First-principles data

a V2FeB2(201) slab (P4/mbm) was studied in RPBE, where its Ead of N using RPBE equals -1.23 eV.